First-principles data

Calculations on Fe3ZnSb12 (space group R-3) with DFT (r2SCAN) yield a size of the spin moment per iron atom with spin-orbit interaction included of 1.66 μ_B.